Calculated properties

Q: What does r²SCAN+rVV10 with HSE06 band edges give for Cr on Mg's site in MgCdTe2 in R3m?
A: The emission FWHM at 300 K for hole capture in charge state -1 is 0.22 eV.

Q: What does r²SCAN with HSE06 band edges give for Cr on Sc's site in Ba2ScO3F in I4mm?
A: The emission FWHM at 300 K for electron capture in charge state +1 is 0.76 eV.

Task: estimate the r²SCAN with HSE06 band edges result for a Zr self-interstitial in monoclinic Zr(PO4)F in C2/c (remark: further charges may be stable).
Answer: emission FWHM at 300 K for hole capture in charge state +3 0.79 eV

Task: estimate the DD-RSH-CAM result for an O monovacancy in orthorhombic BaLu2O4 in Pnma (4c site (0.07, 0.25, 0.57)) (remark: further charges may be stable).
Answer: emission FWHM at 300 K for hole capture in charge state +1 0.60 eV

Q: What does r²SCAN with HSE06 band edges give for a N self-interstitial in orthorhombic CaSiN2 in Pbca (remark: further charges may be stable)?
A: The emission FWHM at 300 K for electron capture in charge state 0 is 0.74 eV.

Q: What does r²SCAN with HSE06 band edges give for a Ge self-interstitial in orthorhombic TiGeO4 in Cmmm (remark: further charges may be stable)?
A: The emission FWHM at 300 K for hole capture in charge state +3 is 0.56 eV.

Task: estimate the r²SCAN with HSE06 band edges result for a Li atom occupying a Mg lattice site in monoclinic MgAu2F8 in P21/c (remark: further charges may be stable).
Answer: emission FWHM at 300 K for electron capture in charge state 0 0.54 eV

Task: estimate the r²SCAN with HSE06 band edges result for a Li atom occupying a Mg lattice site in β-Mg2SiO4 (site at 0 0 0, multiplicity 4, Wyckoff letter a) (remark: further charges may be stable).
Answer: emission FWHM at 300 K for electron capture in charge state 0 0.81 eV

Task: estimate the r²SCAN with HSE06 band edges result for Ga on Ge's site in Na2Ga2GeO6 in C2/m (remark: further charges may be stable).
Answer: emission FWHM at 300 K for electron capture in charge state 0 0.72 eV

Task: estimate the r²SCAN with HSE06 band edges result for a Zr-on-Ba antisite defect in tetragonal Ba4Zr3O10 in I4/mmm (on the 4e position, fractional coordinates 0, 0, 0.3) (remark: further charges may be stable).
Answer: emission FWHM at 300 K for hole capture in charge state 0 0.55 eV

Q: What does r²SCAN with HSE06 band edges give for a Cu atom occupying a Mg lattice site in monoclinic Li4Ca2MgSi2N6 in C2/m?
A: The emission FWHM at 300 K for hole capture in charge state -1 is 0.61 eV.

Q: What does r²SCAN with HSE06 band edges give for an O atom occupying a N lattice site in wurtzite-derived BeSiN2 (site at 0.08 0.13 0.38, multiplicity 4, Wyckoff letter a)?
A: The emission FWHM at 300 K for hole capture in charge state -1 is 0.92 eV.

Task: estimate the r²SCAN with HSE06 band edges result for a Li atom occupying a Cd lattice site in tetragonal Mg2CdZnS4 in I-42m (remark: further charges may be stable).
Answer: emission FWHM at 300 K for electron capture in charge state 0 0.46 eV

Q: What does r²SCAN+rVV10 with HSE06 band edges give for a Fe atom occupying an In lattice site in orthorhombic BaIn2Se4 in Fddd (Wyckoff site 32h, x = 0.09, y = 0.3, z = 0.25) (remark: further charges may be stable)?
A: The emission FWHM at 300 K for hole capture in charge state -1 is 0.27 eV.

Task: estimate the r²SCAN with HSE06 band edges result for a N self-interstitial in rhombohedral CaCN2 in R-3m.
Answer: emission FWHM at 300 K for electron capture in charge state 0 0.88 eV

Task: estimate the r²SCAN with HSE06 band edges result for a Li atom occupying a Sr lattice site in monoclinic Sr2Hf3O8 in C2/m.
Answer: emission FWHM at 300 K for electron capture in charge state 0 0.70 eV